DFT results

r2SCAN shifted to the HSE06 gap gives AsCu2LiS4 (I-42m) a computed onset energy in excess of the band gap E_g of 0.11 eV, a direct absorption onset at α = 10 μm⁻¹ of 2.17 eV, a direct absorption coefficient at 589 nm of 8.2 per μm and a photovoltaic efficiency limit of a 0.5 μm film from direct optical transitions of 24.7 %.
r²SCAN predicts that GaNi2Zn (P4/mmm) has a Ni 3d contribution to N(E_F) in states per eV per Ni atom of 0.90, a Zn 3d contribution to N(E_F) in states per eV per Zn atom of 0.012, a Ga 4s contribution to N(E_F) in states per eV per Ga atom of 0.050 and a Ga 4p contribution to N(E_F) in states per eV per Ga atom of 0.45.